DFT results

formula & space group & functional & real dielectric function ε$_{1}$(633 nm) & optical dielectric constant (imaginary part, 633 nm) \\
\hline
YHf2Ga2 & P4/mbm & r²SCAN & -0.41 & 11 \\
La$_{4}$RuIr & C2/c & r²SCAN & 0.10 & 15 \\
MnPd$_{6}$Pt & Fm$\bar{3}$m & r²SCAN & -13 & 15 \\
Zr4BTe4 & C2/m & r²SCAN & 12 & 13 \\